Simulation summary

r2SCAN+U+rVV10 run on NaTlFeBr5 in C2/c finished: conduction-band effective mass = 29.00 mₑ
r2SCAN+rVV10 with HSE06 band edges run on tetragonal silver aluminum selenide (101)/rhombohedral indium monoselenide (0001) stack finished: valence band offset Ev(AgAlSe2) − Ev(InSe) = -0.239 eV, conduction band offset Ec(AgAlSe2) − Ec(InSe) = 0.950 eV
r2SCAN+rVV10 run on a-S-Ga-Si-Ge (20 at.% Ga, 16 at.% Si and 14 at.% Ge, balance S) (remark: a learned potential made the glass) finished: Born effective charge averaged over Ga atoms = 2.08 e, Born effective charge averaged over Ge atoms = 0.74 e, Born effective charge averaged over S atoms = -1.80 e, Born effective charge averaged over Si atoms = 2.34 e
r2SCAN meta-GGA run on Y2MgRu5Si2 in P4/mbm finished: optical absorption per unit volume of a small spherical particle in water between 400 and 700 nm = 15 μm²/μm³, optical absorption per unit volume of a small spherical particle in water between 700 and 1350 nm = 7.9 μm²/μm³
PBEsol+D3 run on AlSbSiS in P3m1 finished: theoretical minimum direct band gap = 0.760 eV
r2SCAN+rVV10 run on C16H20MnN8O6 in P-1 finished: mean Bader basin volume V_Bader of Mn = 9.7 Å^3, mean Bader basin volume V_Bader of C = 8.9 Å^3, mean Bader basin volume V_Bader of O = 16.6 Å^3, mean Bader basin volume V_Bader of N = 14.1 Å^3, mean Bader basin volume V_Bader of H = 4.9 Å^3
r2SCAN+rVV10 run on C12H15N5O5 in P-1 finished: ΔEf = -0.3 eV atom⁻¹
r2SCAN+rVV10 run on a-ITZO (In:Zn:Sn = 61:28:11) (remark: a learned potential made the glass) finished: Born effective charge averaged over In atoms = 3.26 e, Born effective charge averaged over O atoms = -2.14 e, Born effective charge averaged over Sn atoms = 3.96 e, Born effective charge averaged over Zn atoms = 2.18 e
r2SCAN meta-GGA run on Pb4Cu2Se5 in C2/m finished: net spin moment = 0.0 μB per atom
OFR2 run on CdHgSTe in P3m1, neutral Hg vacancy (site 1 of 3), 36-atom cell (remark: doubtful: the moment doesn't fit the electron count, so bands are partly filled on this k-mesh) finished: M_tot per cell = 0.552 μB, largest atomic spin magnetic moment = 0.044 μB
r2SCAN+rVV10 and r2SCAN run on Sr6N2Te3 in R-3c finished: band center of the strongest IR absorption = 369 cm⁻¹, integrated intensity of the strongest infrared absorption band = 2710 km/mol, summed IR intensity ΣI_IR = 6713 km/mol, highest longitudinal-optic (LO) polar mode frequency = 463 cm⁻¹
rVV10 run on Hf2TiSe4S2 in C2/m (remark: doubtful: differences from other cells or methods may come from unequal k-meshes, smearings or other settings) finished: lowest optical phonon frequency at Γ (imaginary shown as negative) = -80.08 cm⁻¹
DFT-LDA run on BaCaGeS4 in P21/m, Br_S (site 1 of 3), site fraction 1/16 finished: M_tot per cell = 1 μB, largest atomic spin magnetic moment = 0.231 μB
r2SCAN meta-GGA run on Ca2Ni3ZnSi4 in P-4m2 finished: ΔEf = -0.6 eV atom⁻¹
r2SCAN+rVV10 run on AlC4N2H4Br3 in C2/c finished: E_hull = 199 meV per atom, cohesive energy of the solid = 4.54 eV atom⁻¹, volumetric mass density = 2.74 g/cc
rVV10 run on CaBi2O4 in C2/m finished: ΔEf = -1.9 eV atom⁻¹
r2SCAN meta-GGA run on Mg3PtAl3Si2 in P-62m finished: magnitude of the Al quadrupole coupling constant = 3.73 MHz, highest pure quadrupole resonance frequency of aluminum = 1.08 MHz, EFG asymmetry parameter η at the Si site = 0.00
r2SCAN+U run on tetragonal spinel FeCr2O4 finished: ΔEf = -2.2 eV atom⁻¹ [expt.: FeCr2O4 (chromite, Fd-3m): formation enthalpy -1444.7 kJ/mol, or -2.139 eV/atom (298 K)]
r2SCAN shifted to the HSE06 gap run on CsSc5S8 in C2/m finished: theoretical onset energy in excess of the band gap Eg = 0.43 eV, direct-transition absorption onset at α = 10 × 10⁴ cm⁻¹ = 3.37 eV, direct absorption coefficient at 589 nm = 0.00 per μm, limiting efficiency of a 0.5-micrometre-thick solar cell based on the direct absorption spectrum = 4.3 %
HSE06 + spin-orbit coupling run on monoclinic ZrMo2O8 in C2/c, free holes finished: maximum S²σ/τ at 300 K = 14 ×10¹⁰ W/(m K² s), maximum S²σ/τ at 600 K = 19 ×10¹⁰ W/(m K² s), maximum S²σ/τ at 900 K = 20 ×10¹⁰ W/(m K² s)
HSE06 hybrid DFT run on KMnSn2Cl8 in P-1 finished: theoretical energy band gap = 1.5 eV
r2SCAN+rVV10 run on Cu2At3 in Imm2 finished: theoretical electronic band gap Eg with SOC included = 0.00 eV
r2SCAN meta-GGA run on BaPd2SbAs in I4/mmm finished: volumetric mass density = 7.88 g/cc, decomposition energy (negative if stable) = 1 meV per atom, cohesive energy of the solid = 3.99 eV atom⁻¹, total density of states (TDOS) at EF = 0.39 per eV per atom
r2SCAN meta-GGA run on KRhIO6 in P312 finished: electric field gradient (EFG) Vzz at iodine nuclei = 9.53 ×10²¹ V/m², EFG asymmetry parameter η at the I site = 0.10, magnitude of the I quadrupole coupling constant = 159 MHz, highest pure quadrupole resonance frequency of iodine = 47.5 MHz, electric field gradient (EFG) Vzz at oxygen nuclei = -13.5 ×10²¹ V/m², EFG asymmetry parameter η at the O site = 0.94